First-principles data

Compound  Space group  Case  Theory  Result
TeSe  P1  -  r2SCAN meta-GGA  conduction band edge slope dE_c/dT at 300 K with fixed lattice parameters -0.27 meV/K; fixed-lattice zero-point renormalisation of the conduction band edge -23 meV; electron–phonon renormalisation of the conduction band minimum at 300 K with fixed lattice parameters -87 meV
Dy2Be2GeO7  P-421m  at 600 K  r2SCAN meta-GGA  lattice thermal conductivity along the a axis within a single 100 nm grain 2.2 W m⁻¹ K⁻¹; single-grain lattice thermal conductivity κ_l (b axis, 100 nm grain) 2.2 W m⁻¹ K⁻¹; κ_L ∥ c (within one 100 nm grain) 2.1 W m⁻¹ K⁻¹